Calculated properties

[G₀W₀@r²SCAN] Cd1 Hg1 Mg2 Se4 in I-4, tetragonal: computed band gap by G0W0 = 2.50 eV
[r2SCAN] Pd2AsSe in P21/c: mean Bader charge (Pd) = 0.06 e, mean Bader charge (As) = 0.15 e, mean Bader charge (Se) = -0.28 e
[PBEsol] Ag2 Al1 Sr1 in Cmcm, orthorhombic: volume = 22.8 Å³ per atom
[HSE06] La2 P3 Pd4(100) surface in I-4m2, tetragonal, film thickness 8.3 Å: computed band gap = 0.00 eV
[r2SCAN] C2 Mn17 Y2 in P1, triclinic: plasma frequency = 1.12 eV, rms Fermi velocity = 1.01 ×10⁵ m/s, resistivity times mean free path = 43.7 ×10⁻¹⁶ Ω m², lowest plasma frequency = 1.03 eV, highest plasma frequency = 1.20 eV, resistivity times mean free path along best axis = 39.6 ×10⁻¹⁶ Ω m²
[r²SCAN+rVV10 with HSE06 band edges] P6_3/mmc GaSe(0001) grown on P2_1 Te2O5(001): valence offset (film less substrate) = 2.95 eV, conduction offset (film less substrate) = 1.41 eV
[PBEsol] Ag1 Ni5 Se1 in P4/mmm, tetragonal: density of states within about 0.2 eV of the Fermi level = 0.930 states/eV per atom, shear modulus (Hill average) = 53.66 GPa, Young's modulus (Hill average) = 146.3 GPa, elastic constant C11 = 219.4 GPa, elastic constant C12 = 164.2 GPa, elastic constant C13 = 153.3 GPa
[r2SCAN] BeSnN2 in Pna21 (remark: signs depend on the cell's orientation): piezoelectric stress coefficient (e15) = 0.28 C/m², piezoelectric stress coefficient (e24) = 0.19 C/m², piezoelectric stress coefficient (e31) = 0.30 C/m², piezoelectric stress coefficient (e32) = 0.50 C/m², piezoelectric stress coefficient (e33) = -0.93 C/m²